* Ca2Pt3Au (R-3m): PET-OMat-S (machine-learned potential) Voigt–Reuss–Hill shear modulus 45.80 GPa, isotropic Young's modulus in the Voigt–Reuss–Hill (VRH) scheme 121.1 GPa, C11 185.9 GPa, C12 80.83 GPa, C13 75.42 GPa, C33 182.4 GPa